{"compound": "CsCN₃O₆", "space_group": "#14", "method": "r²SCAN", "conduction-band density-of-states effective mass [mₑ]": 13, "CB effective density of states at 300 K [per cm³]": 1.2e+21, "splitting between the lowest and second-lowest conduction bands [eV]": 0.00, "valence-band hole effective mass [mₑ]": 29, "m_dh* [mₑ]": 21, "effective density of states at the valence band edge at 300 K [per cm³]": 2.5e+21}
{"compound": "CdGeTe", "space_group": "#156", "method": "rVV10", "softest optical mode frequency at q = 0 (negative if unstable) [cm-1]": 71.81}
{"compound": "Ba₃CaTe₄", "space_group": "#65", "method": "PET-OMAD-S (machine-learned potential)", "softest optical mode frequency at q = 0 (negative if unstable) [cm-1]": 41.81, "isotropic average of the lattice thermal conductivity tensor at 300 K [W m⁻¹ K⁻¹]": 3.040, "κ_l,avg (300 K, no isotope scattering) [W m⁻¹ K⁻¹]": 3.065}
{"compound": "NbBe₂C₂", "space_group": "#164", "system": "spin-orbit: if heavy", "method": "r2SCAN with the coupling to phonons", "γ (r2SCAN, with SOC correction if any) [mJ/(mol K²)]": 4.08}
{"compound": "Fe₆Co", "space_group": "#166", "method": "r²SCAN", "mean imaginary relative permittivity ε″ due to interband transitions in the 800–2500 nm range": 24.6, "volume-normalized absorption cross-section of a small spherical particle in water, averaged over λ = 700–1350 nm [μm² per μm³]": 5.7, "volume-normalized absorption cross-section of a small spherical particle in water, averaged over λ = 400–700 nm [μm² per μm³]": 14.9}
{"compound": "Ag₂PO₃F", "space_group": "#15", "system": "Ag-site Cd, site 4a at 0 0 0, in the growth that favours it most", "method": "r2SCAN with HSE06 band edges", "remark": "further charges may be stable", "ΔE_f(q = 0) with the Fermi energy at the VBM [eV]": 1.95}
{"compound": "C₂₈H₁₆Cu₂FeN₁₂", "space_group": "#2", "system": "N-site Si, site 2i at 0.12 0.09 0.86", "method": "r2SCAN+rVV10 with HSE06 band edges", "ZPL position for hole capture by a center of charge -1 [eV]": 1.43, "lattice relaxation energy for hole capture by the -1 charge state [eV]": 0.16, "mean phonon energy ħω for hole capture at q = -1 [meV]": 68, "lower-bound Huang-Rhys factor for capture of a hole by the defect with charge -1": 2.3, "classical energy barrier for hole capture by multiphonon emission at charge -1 [eV]": 2.60, "emission peak energy for radiative hole capture in charge state -1 [eV]": 1.28}
{"compound": "Al₂AsSb", "space_group": "#160", "system": "-0.5% uniaxial strain along [11-20]", "method": "r²SCAN", "lattice parameter a [angstrom]": 4.192, "unit cell dimension c [angstrom]": 20.61, "ρ [g/cm^3]": 3.994, "mean NN distance [angstrom]": 2.517, "shortest As–neighbor distance in the first coordination shell [angstrom]": 2.464, "maximum distance from As to its first-shell neighbors [angstrom]": 2.532}